DFT results

* tetragonal LuNi2B2C [I4/mmm]: GGA-PBEsol (remark: without LO-TO splitting) highest zone-center phonon frequency 1310 cm⁻¹
* rock-salt CaTe, at 8 GPa: GGA-PBEsol (remark: without LO-TO splitting) highest zone-center phonon frequency 215 cm⁻¹